Crystal & Symmetry & System & Method & Remark & Result \\
\hline
P2 S6 Zr1 & No. 84 & evaluated at temperature T = 600 K & r2SCAN meta-GGA & - & ω at 50% κph accumulation (100 nm grains) 41 cm^-1; ω at 90% κph accumulation (100 nm grains) 160 cm^-1 \\
Ni2 Sc1 Zn10 & No. 2 & neutral zinc-site vacancy (V_Zn) (site 5 of 6), 26-atom supercell & r2SCAN meta-GGA & - & density of electronic states g(E) within roughly 0.4 eV on either side of the Fermi level 0.412 states/eV per atom \\
FeCoB & Pmma & - & r2SCAN meta-GGA & - & 3d-projected local density of states at the Fermi level per eV per iron atom 0.71; 3d-projected local density of states at the Fermi level per eV per cobalt atom 0.53; 2p-projected local density of states at the Fermi level per eV per boron atom 0.11 \\
Ni2GeSi & Pmc21 & (110) surface, ending in GeSi over 2 Ni & r2SCAN meta-GGA & - & work function Φ 4.8 eV \\
Mg1 S1 & No. 160 & n-type conduction & r²SCAN with spin–orbit coupling & - & thermoelectric power (TEP) at 900 K with doping of 1e+18 per cubic centimetre -495 μV/K; thermoelectric power (TEP) at 900 K with doping of 1e+19 per cubic centimetre -302 μV/K; thermoelectric power (TEP) at 900 K with doping of 1e+20 per cubic centimetre -152 μV/K \\
a-As₀.₄₄Te₀.₃₇S₀.₁₉ & - & - & r²SCAN with HSE06's shift & a learned potential made the glass & n (λ = 1550 nm) 3.710 \\
Bi2 S4 Sn1 & No. 62 & wavelength: 193 & HSE06 hybrid DFT & - & n(193 nm, HSE06) 1.41; Δn at 193 nm (HSE06 bands) 0.543 \\
Ba3 F2 Mn2 O14 V4 & No. 12 & evaluated at temperature T = 300 K & r²SCAN+U & - & median mean free path (MFP) of heat-conducting phonons 15 nm; median phonon group velocity (heat-carrying modes) 2.3 km s⁻¹; κ-weighted median phonon relaxation time 6.1 ps \\
Br6 Mo1 Na2 & No. 148 & -4.5% uniaxial deformation along [112̄0], cell otherwise fixed & PBEsol+DMFT & - & max. long-lived d moment (PM state) 1.906 μ_B; highest instantaneous on-site magnetic moment of the d electrons 2.353 μ_B; mass enhancement factor 3.247 \\
Al1 Fe3 Zr2 & No. 194 & - & r2SCAN meta-GGA & - & average Bader volume per Zr atom 14.9 Å³; average Bader volume per Fe atom 16.6 Å³; average Bader volume per Al atom 12.0 Å³ \\
Al3 Ni2 Ru1 Y3 & No. 189 & - & r2SCAN meta-GGA & - & volume per atom 19 Å³ per atom \\
α-Al₂O₃ & - & pair made of a gallium dopant on an aluminum site and a silicon dopant on an aluminum site (Ga_Al–Si_Al) & r2SCAN meta-GGA & some electrons of Ga_Al–Si_Al(-3) may be the host's own & metastable charge-state transition level (2−/3−) referenced to the VBM 6.19 eV \\
Ga2 Ge1 Nb5 & No. 140 & - & r2SCAN meta-GGA & - & Ge quadrupolar coupling magnitude 49.0 MHz; highest-frequency Ge NQR line 8.16 MHz \\
In3TaO4 & Imm2 & - & SCAN & doubtful & electron effective mass m* 0.45 m₀ \\
Ba3 N3 Os1 & No. 176 & - & r2SCAN meta-GGA & - & number of electrons outside the atoms per formula unit 0.13 \\
C1 S2 Te3 Y6 & No. 12 & - & r2SCAN meta-GGA & - & heat of formation -1.7 eV/atom \\
Ca1 In1 Rh1 & No. 62 & - & r2SCAN meta-GGA & - & elastic stiffness C44 33.8 GPa; elastic stiffness C55 25.2 GPa; elastic stiffness C66 25.2 GPa \\
BaSr2IrO5 & Immm & - & r2SCAN meta-GGA & - & Ba 5p electron count per atom (filled states) 5.9; centroid of the occupied Ba 5p PDOS (E_VBM = 0) -12.51 eV; Ir 5d electron count per atom (filled states) 6.7; centroid of the occupied Ir 5d PDOS (E_VBM = 0) -3.60 eV; O 2p electron count per atom (filled states) 5.1; centroid of the occupied O 2p PDOS (E_VBM = 0) -3.40 eV \\
Ba1 Zn3 & No. 194 & - & r2SCAN meta-GGA & - & optical dielectric constant (real part, 633 nm) 8.7; imaginary part of the dielectric function at 633 nm 17 \\
Pd2 V1 & No. 71 & - & r2SCAN meta-GGA & - & incompressibility 213 GPa \\
Cr1 O12 Pu3 Rb2 & No. 12 & - & r2SCAN meta-GGA & - & E above hull 157 meV per atom; E_coh 5.18 eV/atom; ρ 6.32 g/cm^3; DFT+SOC formation energy -2.559 eV/atom \\
monoclinic BaBiO₃ & No. 12 & - & r²SCAN with spin–orbit coupling & The undoped crystal's own electrons and holes change the coefficient by 10 μV/K or more up to 10¹⁸ per cm³ at 300 K, up to 10²⁰ at 600 K and up to 10²⁰ at 900 K, and the second set's often at heavier doping and lower temperature too. Those values, of which some even have their sign reversed, hang on the gap, and on giving electrons and holes the same relaxation time. r2SCAN usually makes a gap too narrow. HSE06 gives these bands a gap of 0.59 eV & intrinsic Seebeck coefficient along the direction of highest electrical conductivity at 300 K -140 μV/K; intrinsic Seebeck coefficient along the direction of highest electrical conductivity at 600 K -76 μV/K; intrinsic Seebeck coefficient along the direction of highest electrical conductivity at 900 K -63 μV/K; S (undoped, second-best conducting axis, 300 K) 61 μV/K; S (undoped, second-best conducting axis, 600 K) 24 μV/K; S (undoped, second-best conducting axis, 900 K) -6 μV/K \\
a-Si₀.₆₁La₀.₃₉O₁.₈ & - & - & r²SCAN+rVV10 & a learned potential made the glass; this method failed its lab check; its conductivities tend to be low & Allen–Feldman κ at 100 K 0.360 W m⁻¹ K⁻¹; Allen–Feldman κ at 150 K 0.473 W m⁻¹ K⁻¹; Allen–Feldman κ at 200 K 0.550 W m⁻¹ K⁻¹; Allen–Feldman κ at 250 K 0.604 W m⁻¹ K⁻¹; Allen–Feldman κ at 400 K 0.699 W m⁻¹ K⁻¹; Allen–Feldman κ at 500 K 0.733 W m⁻¹ K⁻¹ \\
Ag3 Zn1 & No. 221 & - & WC & - & density of electronic states g(E) within roughly 0.2 eV on either side of the Fermi level 0.267 states/eV per atom; mean Fermi speed 11.74 10⁵ m/s \\
Ag2 Se4 V1 & No. 111 & - & r²SCAN+rVV10 & - & nearest-neighbour V–Se distance 2.31 Å; nearest-neighbour Ag–Se distance 2.58 Å \\
B4 Bi1 Cr3 O12 & No. 155 & evaluated at temperature T = 300 K & r²SCAN+U & - & median mean free path (MFP) of heat-conducting phonons 23 nm; median phonon group velocity (heat-carrying modes) 2.8 km s⁻¹; κ-weighted median phonon relaxation time 11 ps \\
Mo4 Na4 O16 Pu1 & No. 88 & - & r2SCAN meta-GGA & - & nearest-neighbour Mo–O distance 1.73 Å; nearest-neighbour Pu–O distance 2.34 Å; nearest-neighbour Na–O distance 2.35 Å \\
(145̄0)-oriented Bi1 La6 O12 surface & No. 148 & 2 O termination above La₆BiO₈ & r2SCAN meta-GGA & - & γ_surf 0.9 J/m^2 \\
Rh3 S2 Tl2 & No. 166 & - & r2SCAN meta-GGA & - & ε″ (interband, 3 eV) 11; ε″ (interband, 5 eV) 6.6 \\
In1 Sn3 Te4 & No. 123 & - & r²SCAN+rVV10 & - & nearest-neighbour In–Te distance 3.14 Å; nearest-neighbour Sn–Te distance 3.14 Å \\
Ge1 Mn1 V1 & No. 62 & - & r2SCAN meta-GGA & - & site-projected magnetic moment of V -1.20 μ_B; site-projected magnetic moment of Mn 3.23 μ_B \\
P4 Ru1 Si4 & No. 1 & ruthenium-site vacancy (V_Ru) & r²SCAN with HSE06 band edges & - & zero-phonon line energy E_ZPL for capture of a hole by the defect with charge -1 1.34 eV; relaxation energy E_rel (hole capture, initial charge -1) 0.15 eV; average phonon energy for hole capture in charge state -1 33 meV; lower bound to the Huang-Rhys S factor for hole capture at a centre in charge state -1 4.6; classical barrier ΔEb for non-radiative hole capture in the -1 charge state 2.35 eV; luminescence band maximum for radiative capture of a hole by the defect with charge -1 1.19 eV \\